First-principles data

Task: estimate the HSEsol result for PbSe3 [P21/m, #11].
Answer: calculated bandgap energy 0.47 eV

Task: estimate the HSE06 result for In2KCs3Br6 [C2/m, #12].
Answer: calculated bandgap energy 3.70 eV